Calculations on rhombohedral Ga1 P1 S1 Zn1 in R3m, rhombohedral with HSE06+D3, of the electrons alone, at long wavelengths yield a Δn of 0.055 and a refr. index of 2.613. With HSE06, on the structure from r²SCAN+U, of the electrons alone, at long wavelengths, we obtain for monoclinic O6 Si2 W1 in C2/c, monoclinic a Δn of 0.006 and a refr. index of 1.802. With r²SCAN, of the electrons alone, at long wavelengths, we obtain for Mg3ZnO4 in I4/mmm a Δn of 0.021 and a refr. index of 1.845. With r²SCAN, of the electrons alone, at long wavelengths, we obtain for rhombohedral B2 Ba1 Hf1 O6 in R-3, rhombohedral a Δn of 0.132 and a refr. index of 1.787.